## C12H4P2Se2 (space group P-1)
r2SCAN+rVV10 results
cell volume V: 571.4 Å³
number of atoms in the cell: 40